Br4CsK3 (space group Cmmm) by r²SCAN+rVV10 → calculated band gap 4.86 eV
MnFeB (space group Cmcm) by DFT-r2SCAN → bulk modulus 200 GPa
Hf3MnB7 (space group Cmcm) by DFT-r2SCAN → states at the Fermi level 0.20 per eV per atom
MgRh5Sc6 (space group Immm) by DFT-r2SCAN → bulk modulus 126 GPa
PtRu7 (space group P-6m2) by PET-OMAD-S (machine-learned potential) → bulk modulus 313 GPa
(001) BaGa6Ir surface (space group P4/mmm) by DFT-r2SCAN → work function 2.24 eV
Ag2Al (space group P4/nmm), Cu_Ag defect (next to 12 Ag), 1-in-16 replacement by DFT-r2SCAN → substitution energy 0.42 eV
V3WSi2 (space group Fmm2), on the lattice of Ta3WSi2 by DFT-r2SCAN → mean distance to the nearest neighbour 2.578 Å, mean distance from the V site to its 15 nearest neighbours 2.988 Å
AgGa2Zn8 (space group C2/m) by DFT-r2SCAN → interband ε2 (3 eV) 14, interband ε2 (5 eV) 2.1
Al3NiRh2 (space group P4/mmm) by OFR2 → density of states within about 0.4 eV of the Fermi level 0.392 states/eV per atom
Nb3S4Se2 (space group P3m1) by DFT (LDA) → density of states within about 0.2 eV of the Fermi level 0.930 states/eV per atom
Gd(SO4)(OH) (space group P21/c) by DFT-r2SCAN → field gradient Vzz (Gd) 9.73 ×10²¹ V/m², field gradient's asymmetry (Gd) 0.83, quadrupole coupling size (Gd) 299 MHz, highest NQR line (Gd) 166 MHz, field gradient Vzz (H) 4.05 ×10²¹ V/m², field gradient's asymmetry (H) 0.02
Cl2O2Se (space group Fdd2), 8 GPa by TASK → calculated smallest direct gap 3.330 eV
HfMo2N6Nb3 (space group P3m1) by PET-OMAD-S (machine-learned potential) → elastic constant C44 162.9 GPa, Poisson's ratio (Hill average) 0.286, longitudinal speed of sound in a polycrystal 7.137 km/s, transverse speed of sound in a polycrystal 3.909 km/s, elastic Debye temperature 595.2 K
NiIrCl5 (space group C2/m) by r²SCAN+U+rVV10 → formation energy -0.78 eV/atom
Ba2MnO3 (space group P-3m1), 8 GPa by DFT-r2SCAN → net magnetic moment 0.83 μB/atom
BaTaF7 (space group P21/m) by DFT-r2SCAN → vibrational free energy (50 K) 51 meV/atom, vibrational free energy (100 K) 48 meV/atom, vibrational free energy (200 K) 33 meV/atom, vibrational free energy (298 K) 9 meV/atom, vibrational free energy (600 K) -102 meV/atom, vibrational free energy (1000 K) -306 meV/atom
Ga3Mg2Pd2 (space group C2/m) by DFT-r2SCAN → elastic constant (C46) 0.2 GPa
glassy C64H14Si22 (mass density 2.324 g cm⁻³) by r²SCAN+rVV10 (remark: a learned potential made the glass; this method failed its lab check; its conductivities tend to be low) → Allen-Feldman thermal conductivity (100 K) 0.409 W/(m K), Allen-Feldman thermal conductivity (150 K) 0.635 W/(m K), Allen-Feldman thermal conductivity (200 K) 0.807 W/(m K), Allen-Feldman thermal conductivity (250 K) 0.935 W/(m K), Allen-Feldman thermal conductivity (400 K) 1.16 W/(m K), Allen-Feldman thermal conductivity (500 K) 1.24 W/(m K)
Br2FHSr2 (space group P-4m2), in the Ba2HFBr2 lattice by r²SCANh → calculated band gap 5.24 eV
Ni4Si3B (space group Pm) by DFT-r2SCAN → calculated band gap 0.00 eV
LaRh6Ge3Sb (space group P-6m2) by DFT-r2SCAN → states at Fermi level with spin-orbit coupling 0.40 per eV per atom
AgCaSnY (space group F-43m) by DFT-r2SCAN → volume 25.7 Å³/atom
Au2Ca5Sn (space group I4/mcm) by DFT-r2SCAN → states at the Fermi level per eV per atom of its element (Ca 3d) 0.38, states at the Fermi level per eV per atom of its element (Au 5d) 0.031, states at the Fermi level per eV per atom of its element (Sn 5s) 0.024, states at the Fermi level per eV per atom of its element (Sn 5p) 0.66